Simulation summary

[r2SCAN+rVV10] SrMnP (space group P4/nmm): energy above hull = 80 meV/atom, cohesive energy = 3.88 eV/atom, states at Fermi level = 0.30 per eV per atom, unenhanced Sommerfeld coefficient = 2.10 mJ/(mol K²), density = 3.95 g/cm³